Calculated properties

r²SCAN predicts that GdY2Mg3Pd2Ag (Amm2) has a magnetization M of 0.00 Bohr magnetons per atom.
r²SCAN gives Y2FeRh2Ir2B4 (Fmmm, no. 69) a magnetization M of 0.00 Bohr magnetons per atom.
r²SCAN predicts that La3CuAu (Cmcm) has a magnetization M of 0.00 Bohr magnetons per atom.
HISS gives Fe5Zn (Cmmm, no. 65) (remark: doubtful: it relaxed to a cell whose proportions differ from the given one's by over 8%) a magnetization M of 2.51 Bohr magnetons per atom.
r²SCAN+rVV10 predicts that CrCuMn2O4F4 (Immm) has a magnetization M of 0.92 Bohr magnetons per atom.
HSE06 predicts that Bi3AsTe6 (R3m, no. 160) has a magnetization M of 0.00 Bohr magnetons per atom.
r²SCAN+rVV10 predicts that UIClF (R3m, no. 160) has a magnetization M of 0.00 Bohr magnetons per atom.
r²SCAN predicts that RbCaBr3 (rubidium calcium tribromide) (Pnma, no. 62) has a magnetization M of 0.00 Bohr magnetons per atom.
r²SCAN+rVV10 predicts that AmBr2 (americium(II) bromide) (Pnma, no. 62) has a magnetization M of 2.33 Bohr magnetons per atom.
r²SCAN predicts that Zr8V15SbO56 (R3, no. 146) has a magnetization M of 0.00 Bohr magnetons per atom.
HSE06 gives the (001) facet of CoCrP2 (P21/m, no. 11) (5.8 Å film) a magnetization M of 0.77 Bohr magnetons per atom.
r²SCAN+rVV10 predicts that Na3Cu26 (P4/mmm, no. 123) has a magnetization M of 0.00 Bohr magnetons per atom.
r²SCAN gives La3Nb2Ge2 (Pmmm, no. 47) a magnetization M of 0.14 Bohr magnetons per atom.
r²SCANh predicts that In8Ga7SbP16 (R3m, no. 160) has a magnetization M of 0.00 Bohr magnetons per atom.
r²SCAN+U predicts that AlCr2VO6 (R3, no. 146) has a magnetization M of 0.20 Bohr magnetons per atom.
r²SCAN gives Y5Mg4 (P63/mcm, no. 193) a magnetization M of 0.00 Bohr magnetons per atom.
r²SCAN+rVV10 gives AgTe5 (Cmcm, no. 63) a magnetization M of 0.00 Bohr magnetons per atom.
r²SCAN predicts that Sc2Fe2C3 (C2/m, no. 12) has a magnetization M of 0.00 Bohr magnetons per atom.
r²SCAN+U predicts that Sr2Fe2O5 (Pbam, no. 55) has a magnetization M of 0.00 Bohr magnetons per atom.
r²SCAN+rVV10 gives TiNb2 (Fmmm) a magnetization M of 0.00 Bohr magnetons per atom.
r²SCAN+rVV10 gives MgV2Se4 (P21/m, no. 11) a magnetization M of 0.57 Bohr magnetons per atom.
r²SCAN gives Mg2Nb3W5 (P4/nmm) a magnetization M of 0.00 Bohr magnetons per atom.
BEEF-vdW predicts that Fe2CuAl3 (P4/mmm) has a magnetization M of 0.00 Bohr magnetons per atom.
r²SCAN predicts that AgCrTeF2 (P4/mmm, no. 123) has a magnetization M of 0.00 Bohr magnetons per atom.
r²SCAN gives BaCrF6 (Fm-3m) a magnetization M of 0.25 Bohr magnetons per atom.
HSE06 gives RbCrF6 (R-3) (-3.6% biaxial strain in the (0001) plane) a magnetization M of 0.12 Bohr magnetons per atom.
r²SCAN+rVV10 predicts that AlHTe (C2/m) has a magnetization M of 0.00 Bohr magnetons per atom.
r²SCAN predicts that LiNi6RhH10 (Cmmm, no. 65) (remark: the magnetic order is undecided) has a magnetization M of 0.04 Bohr magnetons per atom.
r²SCAN predicts that TiCo7 (Fm-3m) (remark: doubtful) has a magnetization M of 1.31 Bohr magnetons per atom.
r²SCAN+rVV10 gives V3WAl2C2 (P3m1, no. 156) a magnetization M of 0.00 Bohr magnetons per atom.
r²SCAN predicts that CsCl-type MnHg has a magnetization M of 0.00 Bohr magnetons per atom.
r²SCAN+rVV10 predicts that Li3Sr2USe6 (C2/m, no. 12) has a magnetization M of 0.00 Bohr magnetons per atom.